First-principles data

AsTe (C2) / r2SCAN / r2SCAN band gap without spin-orbit coupling: 0.72 eV